Computed values

According to r²SCAN, orthorhombic SrCaAl4O8 (strontium calcium aluminum oxide) in Imm2 has a net magnetic moment of 0.00 μB per atom. According to vdW-DF-cx, Bi2Ge2PoTe4 in P3m1 has a net magnetic moment of 0.00 μB per atom. According to r²SCAN, CaMg3Zn2As4 in P-3m1 has a net magnetic moment of 0.00 μB per atom. According to HSE06+D3, monoclinic BeGeF4 in P2_1/m has a net magnetic moment of 0.00 μB per atom. At the r²SCAN level, hexagonal CaZnGa intermetallic in P-6m2 shows a net magnetic moment of 0.00 μB per atom. At the r²SCAN level, tetragonal BaLaRh4P4 (barium lanthanum rhodium phosphide) in P4/mmm shows a net magnetic moment of 0.00 μB per atom. At the HSE level, chalcopyrite CaGeN2 shows a net magnetic moment of 0.00 μB per atom. According to GGA-PBE, RuSe2 in Pa-3 has a net magnetic moment of 0.00 μB per atom. According to r²SCAN, hexagonal SrB2O3F2 in P6_3cm has a net magnetic moment of 0.00 μB per atom. At the r²SCAN level, tetragonal LaRuGeSi2 in I4mm shows a net magnetic moment of 0.00 μB per atom. At the GGA-PBE level, tetragonal ScTa2W3Pt2 intermetallic in P4/mmm shows a net magnetic moment of 0.00 μB per atom. According to r²SCAN, Zr2TlN MAX phase has a net magnetic moment of 0.00 μB per atom. According to r2SCAN+rVV10, hexagonal Zr2Te3I in P6_3mc has a net magnetic moment of 0.15 μB per atom. According to r²SCAN, TlHgF3 in R3m has a net magnetic moment of 0.00 μB per atom. At the PBE0 level, rhombohedral MgGa2N2 (magnesium gallium nitride) in R-3m shows a net magnetic moment of 0.00 μB per atom. At the r²SCAN level, tetragonal K4Ag3O4 (potassium silver oxide) in I4/mmm (remark: the magnetic order is undecided) shows a net magnetic moment of 0.00 μB per atom. According to GGA-PBE, cubic Ge3As4O12 in P-43m has a net magnetic moment of 0.00 μB per atom. At the r2SCANh level, tetragonal RbNaMg2H6 (rubidium sodium magnesium hydride) in P4/mmm shows a net magnetic moment of 0.00 μB per atom. At the r²SCAN level, orthorhombic W2B3 (tungsten boride) in Cmcm shows a net magnetic moment of 0.00 μB per atom. At the r2SCAN+U level, tetragonal Ba2FeSnO6 (barium iron tin oxide) in I4/mmm shows a net magnetic moment of 0.40 μB per atom. According to HSEsol, monoclinic Sr2SiSe4 in P2_1/c has a net magnetic moment of 0.00 μB per atom. According to r²SCAN, orthorhombic Li2SnTeO6 in Pnn2 has a net magnetic moment of 0.00 μB per atom. According to r²SCAN, PbCdF4 in R-3m has a net magnetic moment of 0.00 μB per atom. At the r²SCAN level, tetragonal Ca2NiN2 (calcium nickel nitride) in I4/mmm shows a net magnetic moment of 0.00 μB per atom.